DFT results

1. M'-TaYO4: CHGNet 0.3.0 (machine-learned potential) volume of the unit cell 152.2 Å³, number of atoms in the cell 12
2. BiTl2O5 (C2/c): MACE-MPA-0 (machine-learned potential) cell volume (32 atoms) 503.9 Å³